We ran r²SCAN on ZrAl7 [No. 225] and found that its position of the reflectivity dip is 420 nm and its dip reflectivity R_dip is 63 %.